zirconium titanium lead antimonide (Zr2Ti2PbSb) (I4mm, tetragonal) by DFT-r2SCAN => unit cell volume 253.2 Å³, number of atoms in the cell 12
potassium lithium tantalum oxide (KLiTa2O6) (R32, rhombohedral) by DFT-PBE => unit cell volume (hexagonal axes) 368.0 Å³, number of atoms in the cell 30
Mg2Hg2SSe3 (P3m1, trigonal) by DFT-HSE06 => unit cell volume 216.1 Å³, number of formula units Z 1
tin disulfide (Fd-3m, cubic) by r²SCAN+rVV10 => unit cell volume 1114 Å³, number of atoms in the cell 48
Y-Ni-Al compound YNiAl (P-62m, hexagonal) by B3LYP => unit cell volume 167.3 Å³, number of atoms in the cell 9, volume per atom 18.59 Å³
Zn4TeS3 (P-43m) by DFT-r2SCAN => unit cell volume 173.3 Å³, number of formula units Z 1
CsLiSi2Te3 (R3c) by DFT-r2SCAN => unit cell volume (hexagonal axes) 1504 Å³, number of formula units Z 6, volume per atom 35.81 Å³
Ac-Pt compound Ac2Pt (Pnma, orthorhombic) by DFT-r2SCAN => unit cell volume (12 atoms) 395.3 Å³
Rh-Cu-Al compound RhCu4Al5 (P4/m, tetragonal) by DFT (LDA) => unit cell volume 126.1 Å³, number of formula units Z 1
Mo-Co-Cu compound MoCo2Cu (I4/mmm, tetragonal) by HSE12s => unit cell volume (Z = 2) 91.42 Å³, volume per atom 11.43 Å³
yttrium indium gallium nitride (YIn2GaN4) (P3m1, trigonal) by DFT-PBEsol => unit cell volume (Z = 1) 120.3 Å³
Ga3AlAsSb3 (R3m) by PET-MAD-S 1.6+D3(BJ) (machine-learned potential) => unit cell volume (hexagonal axes) 645.6 Å³, number of atoms in the cell 24, volume per atom 26.90 Å³
Cs2SbH (I4mm, tetragonal) by r²SCAN+rVV10 => unit cell volume (Z = 2) 372.8 Å³
indium gallium aluminum nitride (InGaAl2N4) (P3m1, trigonal) by SevenNet-l3i5 (machine-learned potential) => unit cell volume (8 atoms) 97.58 Å³, volume per atom 12.20 Å³
defect chalcopyrite zinc gallium telluride by r²SCAN+rVV10 => unit cell volume 421.1 Å³, number of formula units Z 2
SnSi2Ge3N8 (Pm) by DFT-PBEsol => unit cell volume (14 atoms) 173.3 Å³
Sm-Co-Ga compound Sm6Co2Ga (Immm, orthorhombic) by DFT-r2SCAN => unit cell volume (Z = 4) 929.9 Å³
skutterudite CeRu4P12 by DFT-r2SCAN => unit cell volume (34 atoms) 523.8 Å³
Ga5N2As3 (I-4m2) by PET-OMat-S (machine-learned potential) => unit cell volume (Z = 2) 363.7 Å³
La2Co3Ge5 (Ibam) by DFT-r2SCAN => unit cell volume 701.2 Å³, number of formula units Z 4
CsTlI2 (R3m) by DFT (LDA) => unit cell volume (hexagonal axes) 533.0 Å³, number of atoms in the cell 12
LaCuSb (P63/mmc) by DFT-r2SCAN => unit cell volume 148.9 Å³, number of formula units Z 2, volume per atom 24.81 Å³
strontium hexafluoroplumbate (R-3, rhombohedral) by GAM => unit cell volume (hexagonal axes) 551.8 Å³, number of atoms in the cell 24
Hf2TiSiO8 (I-4m2, tetragonal) by SevenNet-l3i5+D3(BJ) (machine-learned potential) => unit cell volume (24 atoms) 275.3 Å³
L10 PtFe (P4/mmm, tetragonal) by MS2 => unit cell volume (2 atoms) 27.21 Å³
calcium magnesium fluoride (Ca3Mg5F16) (P2/c, monoclinic) by r²SCAN+rVV10 => unit cell volume 564.0 Å³, number of atoms in the cell 48
tungsten titanium oxide (WTiO4) (Cmmm, orthorhombic) by DFT-PBE => unit cell volume (12 atoms) 133.1 Å³, volume per atom 11.09 Å³
CaYNiH5 (P21/m) by DFT-r2SCAN => unit cell volume (Z = 2) 161.3 Å³, volume per atom 10.08 Å³
Ca-In-Bi compound CaIn4Bi2 (C2/m, monoclinic) by N12 => unit cell volume 383.4 Å³, number of formula units Z 2
Cs3Co2O5Br (P3m1, trigonal) by r²SCAN+U => unit cell volume (11 atoms) 256.3 Å³
Ta-Rh-Pd-Ag compound TaRhPdAg (Pmmm, orthorhombic) by HSE12 => unit cell volume 61.89 Å³, number of formula units Z 1
magnesium molybdenum arsenide (Mg3MoAs4) (Pmn21, orthorhombic) by PET-OMAD-S (machine-learned potential) => unit cell volume (16 atoms) 413.4 Å³